GGA-PBE predicts that CaZnSi2O6 clinopyroxene has a unit cell volume of 462.8 Å³, a number of formula units Z of 4 and a volume per atom of 11.57 Å³.